First-principles data

We ran v2-sregTM on HfZrN2 (P-6m2) and found that its electronic DOS in a window of about ±0.4 eV centered on the Fermi energy is 0.256 states/eV per atom. When Ti6Co2Pt (Immm) is calculated with r²SCAN, the interband contribution to ε2 at 3 eV is 21 and the interband contribution to ε2 at 5 eV is 9.4. When Hf3NiP2 (Pnma) is calculated with r²SCAN, the D(EF) is 0.44 per eV per atom. We ran HSE06 on the Sr 3d5/2 core level of stronadelphite (strontium fluoroapatite) and found that its binding energy EB (E_VBM = 0) is 129.47 eV. We ran r2SCAN+rVV10 shifted to the HSE06 gap on orthorhombic niobium(IV) sulfide (Cmcm, #63) and found that its refractive index for 589 nm light polarised parallel to the a-axis is 3.29, its RI at 589 nm (along b) is 2.88 and its n (E ∥ c, λ = 589 nm) is 2.11. When tetragonal Co2PrGe2 (I4/mmm, #139) is calculated with r²SCAN, the interband contribution to ε2 at 0.5 eV is 51, the interband contribution to ε2 at 0.75 eV is 30, the interband contribution to ε2 at 1 eV is 20, the interband contribution to ε2 at 1.25 eV is 16, the interband contribution to ε2 at 1.5 eV is 14 and the interband contribution to ε2 at 2 eV is 13. We ran r²SCAN on LaRh4Ge6 (I-42m) and found that its heat of formation is -0.62 eV per atom. When orthorhombic GaAg5Pd6 (Immm, #71) is calculated with r²SCAN, the 4d-projected electron count per Pd site in the occupied bands is 9.5, the mean energy of the filled palladium 4d states measured from the Fermi level is -2.31 eV, the 4d-projected electron count per Ag site in the occupied bands is 9.8, the mean energy of the filled silver 4d states measured from the Fermi level is -4.26 eV, the 4s-projected electron count per Ga site in the occupied bands is 1.2 and the mean energy of the filled gallium 4s states measured from the Fermi level is -6.93 eV. When L12 Rh3Ta (Pm-3m, #221) is calculated with LDA (remark: without LO-TO splitting), the top zone-centre optical mode is 231 cm⁻¹. We ran r2SCAN+rVV10 on ScPt2In2 (P-3m1) and found that its cell volume per atom is 19.8 Å³/atom. We ran r2SCAN+rVV10 on amorphous La39Ti37Si24 oxide (remark: a learned potential made the glass) and found that its mass density is 4.67 g/cm^3. When C54 TiGe2 (Fddd) (+3% uniaxial strain along [010]) is calculated with optB88-vdW, the electronic DOS in a window of about ±0.2 eV centered on the Fermi energy is 0.386 states/eV per atom. When tetragonal PdRhRu (P4/nmm, #129) is calculated with r²SCAN, the mean Bader atomic volume of ruthenium is 13.4 Å^3, the mean Bader atomic volume of rhodium is 14.0 Å^3 and the mean Bader atomic volume of palladium is 14.7 Å^3. We ran r²SCAN on orthorhombic tricopper silicide (Cmmm, #65) and found that its smallest copper–copper separation d_min is 2.52 angstrom and its dNN(Cu–Si) is 2.52 angstrom. When hexagonal CSi3 (P-6m2, #187) is calculated with PET-OMat-S (machine-learned potential), the lowest optical phonon frequency at Γ (imaginary shown as negative) is 64.06 cm⁻¹. When rhombohedral AlZnPS (R3m, #160) is calculated with r²SCAN, the cell volume per atom is 20.0 Å³/atom. We ran r2SCAN+rVV10 on monoclinic TcRb2I4Br2 (C2/m, #12) and found that its energy above the convex hull is 2 meV/atom, its cohesive energy per atom is 2.96 eV per atom, its ρ is 4.70 g/cm^3 and its formation enthalpy with spin-orbit coupling is -1.048 eV per atom. When the (011) surface of BaSn2S5 (Pccn) (ending in S over S and S, from the bulk band edges) is calculated with r2SCAN+rVV10, the valence band maximum below the vacuum level is 6.28 eV. When Y12Co6Ag (Im-3) is calculated with r²SCAN, the main component Vzz of the EFG tensor at Y is -4.61 ×10²¹ V/m², the main component Vzz of the EFG tensor at Co is 5.04 ×10²¹ V/m², the electric field gradient asymmetry η at the cobalt nucleus is 0.76, the absolute value of the nuclear quadrupole coupling constant of cobalt is 51.2 MHz and the highest Co NQR frequency is 10.3 MHz. When tetragonal In5RhY (P4/mmm, #123) is calculated with r²SCAN (remark: metallic, and in good metals electrons carry most of the heat), the ratio of bulk modulus to shear modulus is 2.00, the longitudinal wave velocity is 4.07 km s⁻¹, the S-wave velocity VS is 2.23 km s⁻¹, the average speed of sound is 2.48 km s⁻¹, the Debye temperature θD is 261 K and the glass limit of κ_lat is 0.59 W/m-K. We ran r2SCAN+rVV10 on CuInO2(01-12) [R-3m] covered by NiB(111) [Cmcm] (remark: this method failed a lab check: work of separation) and found that its ideal work of separation (W_sep) is 1.64 J/m². When orthorhombic RhAgO3 (Pmma, #51) is calculated with r²SCAN, the dNN(Rh–O) is 1.92 angstrom and the dNN(Ag–O) is 2.14 angstrom. When monoclinic TiAl2Ac3O9 (C2/m, #12) is calculated with r2SCAN+U, the dNN(Al–O) is 1.90 angstrom, the dNN(Ti–O) is 2.02 angstrom and the dNN(Ac–O) is 2.74 angstrom. We ran r2SCAN+U+rVV10 on monoclinic V3Si2O8 (P2_1/c, #14) and found that its heat of formation is -2.71 eV per atom.